Calculations on Ho2O2(SO4) [C2/c] (at a temperature of 600 K) with r2SCAN yield a median mean free path (MFP) of heat-conducting phonons of 3.8 nm, a median group speed of heat-conducting phonon modes of 2.2 km/s and a median heat-carrier lifetime of 2.1 ps.
With r2SCAN+rVV10, we obtain for TeSe5 [C2] (at 300 K) a median mean free path (MFP) of heat-conducting phonons of 14 nm, a median group speed of heat-conducting phonon modes of 1.7 km/s and a median heat-carrier lifetime of 8.0 ps.
With r2SCAN+U, we obtain for SrLaMo2O8 [I-4] (at a temperature of 300 K) a median mean free path (MFP) of heat-conducting phonons of 23 nm, a median group speed of heat-conducting phonon modes of 2.6 km/s and a median heat-carrier lifetime of 6.4 ps.
Calculations on Mg2FeRuO6 [R3] (at 600 K) with r2SCAN+U yield a median mean free path (MFP) of heat-conducting phonons of 22 nm, a median group speed of heat-conducting phonon modes of 4.1 km/s and a median heat-carrier lifetime of 4.4 ps.
With r2SCAN+U, we obtain for Mg6ZnMnO8 [P4/mmm] (at 600 K) a median mean free path (MFP) of heat-conducting phonons of 63 nm, a median group speed of heat-conducting phonon modes of 5.3 km/s and a median heat-carrier lifetime of 14 ps.
Calculations on La2SiO4Se [Pbcm] (at a temperature of 300 K) with r2SCAN yield a median mean free path (MFP) of heat-conducting phonons of 7.5 nm, a median group speed of heat-conducting phonon modes of 2.0 km/s and a median heat-carrier lifetime of 4.6 ps.
With r2SCAN, we obtain for KNpN2 [C2/m] (at a temperature of 300 K) a median mean free path (MFP) of heat-conducting phonons of 25 nm, a median group speed of heat-conducting phonon modes of 2.6 km/s and a median heat-carrier lifetime of 9.7 ps.
Calculations on Na4Cd2Si3O10 [C2/c] (at a temperature of 600 K) with r2SCAN yield a median mean free path (MFP) of heat-conducting phonons of 9.0 nm, a median group speed of heat-conducting phonon modes of 2.5 km/s and a median heat-carrier lifetime of 3.7 ps.
Calculations on Mg2MnWO6 [R3] (at 600 K) with r2SCAN+U yield a median mean free path (MFP) of heat-conducting phonons of 21 nm, a median group speed of heat-conducting phonon modes of 3.3 km/s and a median heat-carrier lifetime of 4.7 ps.
Calculations on hexagonal Fe3Sn (at a temperature of 300 K) with r2SCAN yield a median mean free path (MFP) of heat-conducting phonons of 11 nm, a median group speed of heat-conducting phonon modes of 2.4 km/s and a median heat-carrier lifetime of 4.0 ps.
Calculations on KLa2NbO6 [C2/m] (at 300 K) with r2SCAN yield a median mean free path (MFP) of heat-conducting phonons of 33 nm, a median group speed of heat-conducting phonon modes of 2.7 km/s and a median heat-carrier lifetime of 11 ps.
With r2SCAN, we obtain for MgCr4Se8 [F-43m] (at 600 K) a median mean free path (MFP) of heat-conducting phonons of 28 nm, a median group speed of heat-conducting phonon modes of 1.8 km/s and a median heat-carrier lifetime of 13 ps.
Calculations on Sr2FePtO6 [P21/c] (at a temperature of 300 K) with r2SCAN+U yield a median mean free path (MFP) of heat-conducting phonons of 15 nm, a median group speed of heat-conducting phonon modes of 2.7 km/s and a median heat-carrier lifetime of 4.9 ps.
With r2SCAN, we obtain for monazite-type SmPO4 (at a temperature of 300 K) a median mean free path (MFP) of heat-conducting phonons of 24 nm, a median group speed of heat-conducting phonon modes of 2.8 km/s and a median heat-carrier lifetime of 7.0 ps.
With r2SCAN+rVV10, we obtain for CdSnSbAs [Cc] (at 600 K) a median mean free path (MFP) of heat-conducting phonons of 82 nm, a median group speed of heat-conducting phonon modes of 1.9 km/s and a median heat-carrier lifetime of 42 ps.
With r2SCAN+U, we obtain for Ca2NiTeO6 [P21/c] (at a temperature of 300 K) a median mean free path (MFP) of heat-conducting phonons of 31 nm, a median group speed of heat-conducting phonon modes of 3.5 km/s and a median heat-carrier lifetime of 7.4 ps.